DFT results

At the r2SCAN+rVV10 level, tetragonal LaRuCH2 (space group P4/mmm) shows a net spin moment of 0.00 Bohr magnetons per atom.
At the r2SCAN meta-GGA level, Li2Mg2In (space group I4/m) shows a net spin moment of 0.00 Bohr magnetons per atom.